Simulation summary

| Compound | Symmetry | Functional | Vzz(La) [×10²¹ V/m²] | Asymmetry parameter η of the La EFG tensor | abs(CQ) for La [MHz] | Highest zero-field quadrupole resonance frequency of the La nuclei [MHz] | Vzz(Ni) [×10²¹ V/m²] | Asymmetry parameter η of the Ni EFG tensor |
|---|---|---|---|---|---|---|---|---|
| LaNiIn4 | #63 | r²SCAN | 6.64 | 0.33 | 33.1 | 7.01 | -1.17 | 0.23 |